DFT results

According to DFT-HSE06, Mg4SeSTe2 (space group C2, No. 5) has an average volume per atom of 28.6 Å³ per atom.